Calculated properties

r²SCAN predicts that CrNi9Ge2 (chromium nickel germanide) in P4/mmm has a minimum Cr–Ni interatomic distance of 2.48 Å, a Ni–Ni nearest-neighbor distance of 2.48 Å and a minimum Ni–Ge interatomic distance of 2.50 Å.